r2SCAN+rVV10, harmonic gives AgS2 (space group Pa-3, No. 205) a top of the phonon spectrum by r2SCAN of 549 cm⁻¹, a vibrational entropy at 298 K by r2SCAN of 102.9 J/(mol K), a most imaginary phonon (negative, or 0 if there is none) by r2SCAN of 0 cm⁻¹, a root-mean-square displacement of Ag along one axis at 0 K by r2SCAN of 0.0447 Å, a mean frequency of Ag's vibrations by r2SCAN of 93 cm⁻¹ and a mean force constant of Ag by r2SCAN of 68 N/m.
r2SCAN+rVV10, harmonic gives La2TeI2 (space group R-3m, No. 166) a top of the phonon spectrum by r2SCAN of 167 cm⁻¹, a vibrational entropy at 298 K by r2SCAN of 241.5 J/(mol K) and a frequency of the most imaginary phonon by r2SCAN with dispersion forces (negative, or 0 if there is none) of 0 cm⁻¹.
r2SCAN+rVV10, harmonic gives TaSe3 (space group P2_1/m, No. 11) a top of the phonon spectrum by r2SCAN of 267 cm⁻¹, a vibrational entropy at 298 K by r2SCAN of 136.8 J/(mol K) and a frequency of the most imaginary phonon by r2SCAN with dispersion forces (negative, or 0 if there is none) of 0 cm⁻¹.
r2SCAN+rVV10, harmonic gives Bi2SbTe3 (space group P-3m1, No. 164) a top of the phonon spectrum by r2SCAN of 175 cm⁻¹, a vibrational entropy at 298 K by r2SCAN of 298.2 J/(mol K), a most imaginary phonon (negative, or 0 if there is none) by r2SCAN of 0 cm⁻¹, a root-mean-square displacement of Sb along one axis at 0 K by r2SCAN of 0.0431 Å, a mean frequency of Sb's vibrations by r2SCAN of 100 cm⁻¹ and a mean force constant of Sb by r2SCAN of 88 N/m.